C₂H₃MnN₉O [P2₁/c] | HSE06 | clamped-ion dielectric permittivity ε(∞) 3.00 | refractive index (RI) 1.73 | birefringence δ 0.285 | R (below Eg) 0.072 | electronic contribution to the polarizability 14.9 Å³ per formula unit
Lu2CuB4O10 [P21/c] | r2SCAN and HSE06 | clamped-ion dielectric permittivity ε(∞) 3.48 | ionic contribution to the dielectric constant 6.50 | refractive index (RI) 1.87 | birefringence δ 0.053 | R (below Eg) 0.091 | electronic contribution to the polarizability 16.2 Å³ per formula unit
BiGaO₃ [R3c] | HSE06 | clamped-ion dielectric permittivity ε(∞) 5.10 | lowest zone-centre optical mode frequency 76 cm⁻¹ | highest Γ-point phonon frequency including LO–TO splitting 702 cm⁻¹
yttrium oxytungstate [P2₁2₁2₁] | r²SCAN | clamped-ion dielectric permittivity ε(∞) 4.28 | ionic contribution to the dielectric constant 19.3 | refractive index (RI) 2.07 | birefringence δ 0.002 | R (below Eg) 0.121 | electronic contribution to the polarizability 14.6 Å³ per formula unit